Simulation summary

Calculations on cesium rubidium mercury fluoride (Cs$_2$RbHg$_3$F$_{12}$) [C2] with r²SCAN yield a distance to the next valence band of its spin of 0.00 eV.
Calculations on bismuth tin telluride (BiSn$_2$Te$_3$) [Immm] with r2SCAN+rVV10 yield a formation energy of -0.19 eV/atom.